With GW (G0W0 from PBE), we obtain for zinc-blende ZnO ((001)-plane biaxial strain: +0.75%) a theoretical energy gap of 1.8 eV. When unstrained ZnO (zinc blende, F-43m) is measured, the band gap is 3.27 eV.